Simulation summary

cubic palladium lead hydride Pd3PbH in Pm-3m, no. 221 by r2SCAN+rVV10 -> unit-cell volume 69.00 Å³, number of formula units Z 1, volume per atom 13.80 Å³
orthorhombic ordered Ga0.5Al0.5N in Pmn2_1, no. 31 by PET-OMAD-S (machine-learned potential) -> volume of the unit cell 174.8 Å³, number of atoms in the cell 16, volume per atom 10.93 Å³